First-principles data

We ran r2SCAN+rVV10 on Sb2SeBr in R-3m, #166 and found that its formation enthalpy is -0.3 eV per atom. When In2Au2Sn3 in I4/mmm, #139 is calculated with DFT-PBEsol, the formation enthalpy is -0.1 eV per atom. We ran r2SCAN+rVV10 on SrGeI4 in C2/m, #12 and found that its formation enthalpy is -1.1 eV per atom. When KBaSb in F-43m, #216 is calculated with hybrid DFT (HSE06), the formation enthalpy is -0.9 eV per atom. When Hf3N4 in I4/mmm is calculated with DFT (r2SCAN), the formation enthalpy is -1.7 eV per atom. We ran PET-OMat-S (machine-learned potential) on Sm2ZnGa in P4/mmm and found that its formation enthalpy is -0.5 eV per atom. When Ti4Rh3 in R-3, #148 is calculated with DFT (r2SCAN), the formation enthalpy is -0.7 eV per atom. We ran DFT-PBEsol on HgF in I4/mmm, #139 and found that its formation enthalpy is -1.2 eV per atom. Experiment gives it a formation enthalpy of -497 kJ/mol for Hg2F2 (298 K).